[PET-OMat-S (machine-learned potential)] orthorhombic Co5Mn3 [Pmm2]: cell volume = 85.74 Å³, number of atoms in the cell = 8
[PET-OMAD-S (machine-learned potential)] rhombohedral Y5Sc3P8 [R-3m]: cell volume (hexagonal axes) = 987.3 Å³, number of atoms in the cell = 48
[r2SCAN] BaZn2As2 [P4/mmm]: cell volume = 112.5 Å³, number of formula units Z = 1
[MACE-MPA-0 (machine-learned potential)] rhombohedral MgNi2In4 [R-3m]: cell volume (hexagonal axes) = 449.9 Å³, number of atoms in the cell = 21, volume per atom = 21.42 Å³